{"compound": "rhombohedral ScCuOS (11-20) surface", "space_group": "R-3m", "system": "d_slab = 5.4 Å", "method": "DFT (LDA)", "remark": "doubtful: it includes the strain energy of another functional's geometry", "γ_surf [J/m²]": 1.2}
{"compound": "tetragonal FePd5Au2", "space_group": "I4/mmm", "method": "DFT-r2SCAN", "imaginary part of the dielectric constant due to interband transitions at 3 eV": 12, "imaginary part of the dielectric constant due to interband transitions at 5 eV": 5.0}
{"compound": "Ca3ZnO4", "space_group": "Cmmm", "system": "-0.8% uniaxial strain along [001]", "method": "DFT-r2SCAN", "wavenumber of the lowest-lying optical phonon at the Brillouin zone centre (negative if imaginary) [cm^-1]": -53.33, "direction-averaged optical dielectric constant": 3.866, "directionally averaged long-wavelength refractive index": 1.966}
{"compound": "LiIrSn2", "space_group": "Cmcm", "method": "DFT-r2SCAN", "mass density [g cm⁻³]": 9.011, "mean nearest-neighbour (NN) spacing [Å]": 2.731, "a [Å]": 4.178, "b-axis length [Å]": 10.20, "cell length c [Å]": 7.551, "average of the 13 shortest interatomic distances from the Li site [Å]": 3.207}
{"compound": "trigonal V2Tc2CoSi", "space_group": "P-3m1", "method": "DFT-r2SCAN", "maximum local moment m_max [Bohr magnetons]": 1.15, "spontaneous magnetization [T]": 0.15, "unsigned degree of spin polarisation at E_F [%]": 96, "energy change from FM to the most stable non-FM ordering [meV per magnetic atom]": 36}
{"compound": "monoclinic Sc8PdCu2", "space_group": "C2/m", "method": "DFT-PBEsol", "Debye characteristic temperature from elastic data [K]": 329.4}
{"compound": "K4CaSi2Se2S4", "space_group": "C2", "method": "DFT-HSE06", "theoretical band-gap energy [eV]": 4.1}
{"compound": "substitutional Tl on the Si site at the GaP/Si(001) interface", "system": "1.69×10¹⁴ cm⁻²", "method": "DFT-r2SCAN", "interface segregation energy E_seg with respect to bulk Si [eV]": -0.61}
{"compound": "rhombohedral KErTe2(10-14) grown on orthorhombic OsSb2(110)", "method": "r²SCAN+rVV10 with HSE06 band edges", "remark": "4f levels left out", "ΔE_v (film relative to the substrate) [eV]": 0.02, "ΔE_c (film relative to the substrate) [eV]": 0.78}
{"compound": "amorphous Hf0.56Al0.35Si0.09O1.825", "method": "r²SCAN+rVV10", "remark": "a learned potential made the glass", "ρ [g cm⁻³]": 6.97}
{"compound": "cubic K4BaU3O12", "space_group": "Im-3m", "method": "r²SCAN with spin–orbit coupling", "intrinsic thermopower at 900 K with a scattering rate proportional to the density of states [uV/K]": 949}
{"compound": "cubic Li3SbO3", "space_group": "I-43m", "method": "DFT-r2SCAN", "Li–O nearest-neighbor distance [Å]": 1.90, "Sb–O nearest-neighbor distance [Å]": 1.94}
{"compound": "Zr2Ir4GaSi3", "space_group": "P-4m2", "method": "DFT-r2SCAN", "CIELAB lightness": 74, "CIE a*": 0.00, "colour coordinate b*": -2, "colour coordinate C* (CIELAB)": 2}
{"compound": "monoclinic SrYAuTe3", "space_group": "P21/m", "system": "holes", "method": "HSE06 with spin–orbit coupling", "Seebeck coefficient at 600 K and a carrier concentration of 1e+18 cm⁻³ [uV/K]": 497, "Seebeck coefficient at 600 K and a carrier concentration of 1e+19 cm⁻³ [uV/K]": 303, "Seebeck coefficient at 600 K and a carrier concentration of 1e+20 cm⁻³ [uV/K]": 136, "Seebeck coefficient at 600 K and a carrier concentration of 1e+21 cm⁻³ [uV/K]": 36}
{"compound": "Cu2SiSe2S", "space_group": "Cmc21", "system": "electrons", "method": "HSE06 with spin–orbit coupling", "peak relaxation-time-normalized power factor at 300 K [×10¹⁰ W/(m K² s)]": 13, "peak relaxation-time-normalized power factor at 600 K [×10¹⁰ W/(m K² s)]": 33, "peak relaxation-time-normalized power factor at 900 K [×10¹⁰ W/(m K² s)]": 46}
{"compound": "hexagonal Ba2Sr3Al6", "space_group": "P-6m2", "method": "DFT-r2SCAN", "bulk modulus of elasticity [GPa]": 33.4}
{"compound": "crystalline TiVN2 on an amorphous ZrO2 substrate, with 2 O/nm² at the interface", "method": "DFT-r2SCAN", "remark": "a learned potential made the glass; this method failed its lab check", "EWF [eV]": 4.362}
{"compound": "monoclinic La2Te4O11", "space_group": "C2/c", "system": "holes", "method": "HSE06 with spin–orbit coupling", "Seebeck coefficient at 900 K and a carrier concentration of 1e+18 cm⁻³ [uV/K]": 730, "Seebeck coefficient at 900 K and a carrier concentration of 1e+19 cm⁻³ [uV/K]": 532, "Seebeck coefficient at 900 K and a carrier concentration of 1e+20 cm⁻³ [uV/K]": 336, "Seebeck coefficient at 900 K and a carrier concentration of 1e+21 cm⁻³ [uV/K]": 155}
{"compound": "monoclinic NaSrHfTaO6", "space_group": "Pc", "method": "DFT-HSE06", "theoretical E_g (direct) [eV]": 4.94}
{"compound": "Ru(0001) on BaF2(111) (fluorite structure)", "method": "r²SCAN+rVV10 with HSE06 band edges", "n-type SBH [eV]": 3.73}
{"compound": "monoclinic C3H4N4Na2O7", "space_group": "C2/c", "method": "r²SCAN+rVV10 shifted to the HSE06 gap", "long-wavelength index of refraction": 1.85, "ion-clamped dielectric constant": 3.44, "index of refraction n for 589 nm light": 2.04, "optical anisotropy Δn in the long-wavelength limit": 0.593, "birefringence at 589 nm": 0.888, "Abbe number V_d": 3.4}
{"compound": "ScCmSe3", "space_group": "Cmcm", "method": "DFT-r2SCAN", "average electron effective mass [mₑ]": 0.62}
{"compound": "monoclinic La2Br5", "space_group": "P21/m", "system": "calculated at 300 K", "method": "r²SCAN+rVV10", "a-axis lattice thermal conductivity of a single 100 nm grain [W/m·K]": 0.74, "intragranular κ_lat along the b axis (grain size 100 nm) [W/m·K]": 1.5, "lattice thermal conductivity κ_L of an individual 100 nm crystallite along the c axis [W/m·K]": 0.93}
{"compound": "orthorhombic GaHfSbO6", "space_group": "Pna21", "method": "a learned potential, on a structure that the potential relaxed and DFT didn't", "mean atomic volume of the structure optimised with a machine-learned potential and not with DFT [Å^3/atom]": 10.65, "MLIP formation energy (MLIP-relaxed structure, no DFT relaxation) [eV per atom]": -2.567, "ML-potential decomposition energy (negative if stable, structure relaxed by the potential and not by DFT) [meV per atom]": 28}